First-principles data

Calculations on monoclinic Ti4NbFe (space group C2/m, No. 12) with r2SCAN yield a saturation magnetisation μ_0M_s of 0.086 T and a P(EF) of 15 %.
With r2SCAN, we obtain for trigonal Cs2Pt(NO3)5 (space group P3_221, No. 154) a saturation magnetisation μ_0M_s of 0.032 T.
Calculations on zircon-type YbVO4 with r2SCAN yield a saturation magnetisation μ_0M_s of 0.15 T.
With r2SCAN, we obtain for rhombohedral Cs2CaCu3F12 (space group R-3m, No. 166) a saturation magnetisation μ_0M_s of 0.063 T and a P(EF) of 52 %.
With r2SCAN, we obtain for tetragonal Ti2Mo (space group I4/mmm, No. 139) a saturation magnetisation μ_0M_s of 0.21 T and a P(EF) of 8 %.
Calculations on tetragonal Co5Ni4Pt4 (space group I4/m, No. 87) with r2SCAN yield a saturation magnetisation μ_0M_s of 1.05 T and a P(EF) of -72 %.
Calculations on trigonal Sr3InTi2O9 (space group P-3m1, No. 164) with r2SCAN yield a saturation magnetisation μ_0M_s of 0.060 T and a P(EF) of -83 %.
With r2SCAN+U, we obtain for tetragonal Li2CdNpF8 (space group I-4, No. 82) a saturation magnetisation μ_0M_s of 0.24 T.
Calculations on tetragonal ScZr2Cu (space group P4mm, No. 99) with r2SCAN yield a saturation magnetisation μ_0M_s of 0.098 T and a P(EF) of 6 %.
Calculations on monoclinic Zr2V3Ge4 (space group P2_1/c, No. 14) with r2SCAN yield a saturation magnetisation μ_0M_s of 0.042 T and a P(EF) of 16 %.
Calculations on monoclinic Na2EuO3 (space group C2/c, No. 15) with r2SCAN yield a saturation magnetisation μ_0M_s of 0.70 T.
Calculations on tetragonal Zr2MnNi9 (space group P4/mmm, No. 123) with r2SCAN yield a saturation magnetisation μ_0M_s of 0.44 T and a P(EF) of -22 %.